First-principles data

| formula | space group | method | remark | result |
|---|---|---|---|---|
| Ra₄Hf₃O₁₀ | I4/mmm | r2SCAN | - | unit-cell volume 548.1 Å³; number of formula units Z 2 |
| Hg₂MnF₄ | Pbam | PBE+U | - | cell volume V 248.4 Å³; number of formula units Z 2; volume per atom 17.74 Å³ |
| Mg₂SbAsO₆ | Cmcm | r2SCAN | - | volume of the conventional unit cell (Z = 4) 518.4 Å³; volume per atom 12.96 Å³ |
| ZrRuSi | Pnma | PBEsol | - | volume of the unit cell (Z = 4) 189.8 Å³ |
| YTi₂Ge₂ | I4/mmm | r2SCAN | - | unit cell volume (10 atoms) 193.0 Å³; volume per atom 19.30 Å³ |
| V₂CrC₃ | P6₃/mmc | PBE | - | volume of the conventional unit cell (12 atoms) 106.3 Å³ |
| RbLiTa₂O₆ | R32 | SevenNet-l3i5 (machine-learned potential) | - | unit cell volume (hexagonal axes) 384.5 Å³; number of formula units Z 3 |
| Ti₃RuOs₂ | P3̄m1 | optB88-vdW | - | cell volume V 88.56 Å³; number of formula units Z 1 |
| MgCoB | Pnma | r2SCAN | - | cell volume V 135.4 Å³; number of atoms in the cell 12 |
| ZrTiPd₂Si₂ | R3m | LDA | - | volume of the conventional unit cell (hexagonal axes, 18 atoms) 305.5 Å³; volume per atom 16.97 Å³ |
| Pu₂Co | P6̄2m | r2SCAN | doubtful: it relaxed to a cell whose proportions differ from the given one's by over 8% | volume of the unit cell 197.9 Å³; number of formula units Z 3; volume per atom 21.99 Å³ |
| Ca3CoNi7Cu | R3m | r2SCAN | - | conventional cell volume (hexagonal axes) 519.5 Å³; number of formula units Z 3; volume per atom 14.43 Å³ |
| Co₆SiGe₂ | P6̄2m | optB88-vdW | - | volume of the unit cell 103.2 Å³; number of formula units Z 1 |
| Ga6P2As3Sb | P-4m2 | PBEsol | - | cell volume 272.0 Å³; number of atoms in the cell 12 |
| BeMgSn₂P₄ | I4̄2m | rVV10 | - | volume of the unit cell 365.3 Å³; number of atoms in the cell 16 |
| RbBF₄ | P4/mbm | PET-MAD-S 1.6 (machine-learned potential) | - | unit cell volume (Z = 2) 141.7 Å³ |